Calculated properties

At the HSE12s level, In$_{4}$Co [I4/mmm, #139] shows a volume of the unit cell of 217.3 Å³, a number of formula units Z of 2 and a volume per atom of 21.73 Å³. According to HSE06, Mg$_{2}$IrCu$_{3}$ [R$\bar{3}$m, #166] has a volume of the conventional unit cell (hexagonal axes) of 265.9 Å³ and a number of atoms in the cell of 18. At the PBEsol level, CrVHfN3 [I4mm] (remark: doubtful) shows a volume of the conventional unit cell (Z = 2) of 116.4 Å³. At the vdW-DF3-opt2 level, ZrTi3Ge2 [I4mm] shows a unit cell volume of 202.9 Å³ and a number of formula units Z of 2. According to MACE-MPA-0 (machine-learned potential), Cd$_{2}$ZnS$_{2}$Se [Imm2, #44] has a unit cell volume (Z = 2) of 303.8 Å³. At the HSE06 level, KNaTa$_{2}$O$_{6}$ [R3m, #160] shows a unit-cell volume (hexagonal axes) of 374.4 Å³ and a number of formula units Z of 3. At the HSE06 level, Zn$_{5}$STe$_{4}$ [I$\bar{4}$, #82] shows a unit cell volume of 539.3 Å³ and a number of atoms in the cell of 20. According to CHGNet 0.3.0 (machine-learned potential), Ru$_{3}$Ir [Imm2, #44] has a unit cell volume of 112.7 Å³ and a number of atoms in the cell of 8.